Fe2Al3 (space group I4/mmm) by r²SCAN -> mean energy of a set of vacancies 0.77 eV
FeB-type hafnium monosilicide (space group Pnma) by r²SCAN -> mean energy of a set of vacancies 2.31 eV